When SnC (P63mc) is calculated with GGA-PBEsol, the calculated E_gap is 0.82 eV.
When Sn2SeS (P21/m) is calculated with HSE06 with spin-orbit coupling, the calculated E_gap is 0.93 eV.